First-principles data

Within r2SCAN, tetragonal MgRh2Ga2 [P4/mbm] is found to have a compression modulus of 158 GPa.
cubic Sr3NiO4 [Pm-3m] was studied in MACE-MPA-0 (machine-learned potential) (remark: not the ground state), where its compression modulus equals 86 GPa.
Within r2SCAN, monoclinic La2AgF8 [C2/m] is found to have a compression modulus of 36 GPa.
triclinic Pd(AsF6)2 [P-1] was studied in r2SCAN+rVV10, where its compression modulus equals 28 GPa.
orthorhombic Ni5Zn [Cmmm] was studied in r2SCAN, where its compression modulus equals 198 GPa.
hexagonal HfTiAl [P6_3/mmc] was studied in PBEsol, where its compression modulus equals 120 GPa.
monoclinic Rb2K2IrO4 [C2/m] was studied in r2SCAN, where its compression modulus equals 30 GPa.
Within r2SCAN+rVV10, trigonal Na2ThAs2 [P-3m1] is found to have a compression modulus of 49 GPa.
tetragonal NbV5Rh2 [P-4m2] was studied in r2SCAN, where its compression modulus equals 227 GPa.
tetragonal KZn2AlS4 [I-42m] was studied in PBEsol, where its compression modulus equals 49 GPa.
Within r2SCAN, tetragonal Ti2ON [P4/mmm] is found to have a compression modulus of 255 GPa.
tetragonal LaIr2Zn2B [P4/mmm] was studied in r2SCAN, where its compression modulus equals 155 GPa.
Within r2SCAN, Sr3Pd2As3 [Cmcm] is found to have a compression modulus of 58 GPa.
Within r2SCAN, tetragonal La14ScMg [P4/mmm] is found to have a compression modulus of 25 GPa.
tetragonal Ca5Cu2N4 [P4/ncc] was studied in r2SCAN, where its compression modulus equals 72 GPa.
tetragonal Zn3IrAu2 [P4/mmm] was studied in MACE-MPA-0 (machine-learned potential), where its compression modulus equals 137 GPa.
orthorhombic Y2Ge [Pnma] was studied in r2SCAN+rVV10, where its compression modulus equals 69 GPa.
tetragonal La5Pd2Bi [I4/mcm] was studied in r2SCAN, where its compression modulus equals 50 GPa.
orthorhombic ZnBe2S3 [Fdd2] was studied in r2SCAN+rVV10, where its compression modulus equals 92 GPa.
Within r2SCAN+D4, orthorhombic germanium diarsenide (GeAs2) [Pbam] is found to have a compression modulus of 26 GPa.
hexagonal ScFeGe [P-62m] was studied in r2SCAN, where its compression modulus equals 111 GPa.
Within r2SCAN, hexagonal LaVSi3 [P6_3/mmc] is found to have a compression modulus of 97 GPa.
Within r2SCAN, tetragonal CdIn [I4_1md] is found to have a compression modulus of 44 GPa.
Within r2SCAN, Hf2ZnN [Cmcm] is found to have a compression modulus of 164 GPa.